Formula & Space group & Case & Functional & Remark & Number of unpaired electrons (q = 0) & Number of unpaired electrons (q = -1) \\
\hline
LaNbO4 & I41/a & Eu on La's site & r2SCAN with HSE06 band edges & further charges may be stable & 6 & 7 \\